crystal & space group & system & method & remark & result \\
\hline
Gd3GaO6 & Cmc21 & neutral Gd vacancy, site 8b at 0.19 0.39 0.05, Gd-rich & DFT (r2SCAN) & - & formation energy before relaxation 15.19 eV; change in net magnetic moment 6 μ_B \\
MgCdTe2 & Pmc21 & neutral Te vacancy, site 2a at 0 0.16 0.63, Te-rich & r2SCAN+rVV10 & - & formation energy before relaxation 4.09 eV; change in net magnetic moment 0.0 μ_B \\
C14H20Br3IN2 & C2/c, no. 15 & neutral H vacancy (V_H), Wyckoff site 8f, x = 0.08, y = 0.14, z = 0.57, H-rich chemical potential & r2SCAN+rVV10 & - & formation energy before relaxation 2.55 eV; change in net magnetic moment 1 μ_B \\
YTa3N6 & P21/m, no. 11 & neutral N vacancy (V_N), 2e site (0.47, 0.25, 0.1), under N-rich conditions & DFT (r2SCAN) & - & formation energy before relaxation 1.96 eV \\
CaPdF4 & I4/mcm, no. 140 & neutral F vacancy (V_F), μ_F at the F-rich limit & DFT (r2SCAN) & - & formation energy before relaxation 4.74 eV; change in net magnetic moment 1 μ_B \\
Heusler Co2FeGe & Fm-3m & neutral Ge vacancy, Ge-rich & DFT (r2SCAN) & ends as Co on Ge's site beside a vacancy of Co & formation energy before relaxation 2.50 eV; change in net magnetic moment -2 μ_B \\
InAl2N3 & Cmc21, no. 36 & neutral Al vacancy (V_Al), μ_Al at the Al-rich limit & DFT (r2SCAN) & - & formation energy before relaxation 10.40 eV; change in net magnetic moment 3 μ_B \\
PdP3 & Im-3, no. 204 & neutral P vacancy (V_P), μ_P at the P-rich limit & DFT (r2SCAN) & - & formation energy before relaxation 1.78 eV; change in net magnetic moment 0.0 μ_B \\